- rutile HfO2 in P42/mnm, temperature: 300: PET-MAD κL along the highest-κL direction (BTE, MLIP, 300 K) 31.24 W/(m K), κL along the lowest-κ direction at 300 K (MLIP, BTE) 21.91 W/(m K), ratio of maximum to minimum directional lattice thermal conductivity at 300 K from the Boltzmann transport equation with a machine learning interatomic potential 1.43, average isotopically pure lattice thermal conductivity at 300 K (BTE, machine-learning potential) 25.17 W/(m K), average phonon broadening relative to mode frequency at 300 K from the BTE with a machine-learning force field 1.4 %, thermal-conductivity-weighted median phonon mean free path at 300 K from the BTE with a machine-learning interatomic potential 41.0 nm